ZrCu₂Sn [No. 194]
functional: PET-OMat-S (machine-learned potential)
remark: without LO-TO splitting
top optical phonon: 204 cm⁻¹